Formula & Space group & Case & Functional & Remark & Result \\
\hline
YSc$_3$O$_6$ (yttrium scandium oxide) & P2$_1$/m, no. 11 & missing O atom, reduced coordinates (0.47, 0.25, 0.1), position 2e & HSE06 & further charges may be stable & E(+1/+2) - E$_{VBM}$ 3.43 eV; E$_{CBM}$ - E(+1/+2) 0.84 eV; E(0/+1) - E$_{VBM}$ 3.97 eV; E$_{CBM}$ - E(0/+1) 0.30 eV \\
skutterudite IrAs$_3$ & - & O on the As site & r²SCAN with HSE06 band edges & - & E(-1/0) - E$_{VBM}$ 0.00 eV; E$_{CBM}$ - E(-1/0) 0.75 eV \\